r2SCAN meta-GGA run on Li4AlOsO6 (C2) finished: unit cell volume (Z = 2) = 207.1 Å³
PET-MAD-S 1.6 (machine-learned potential) run on trigonal Cs₂KAt₃ (#164) (remark: doubtful: it relaxed to a cell whose proportions differ from the given one's by over 8%) finished: volume of the unit cell (Z = 1) = 352.4 Å³
PBE+D3(BJ) run on rhombohedral P₂Se₃ (#166) finished: cell volume (hexagonal axes, 15 atoms) = 302.0 Å³
r2SCAN meta-GGA run on rhombohedral ZrTa₄C₅ (#166) finished: volume of the unit cell (hexagonal axes) = 344.4 Å³, number of atoms in the cell = 30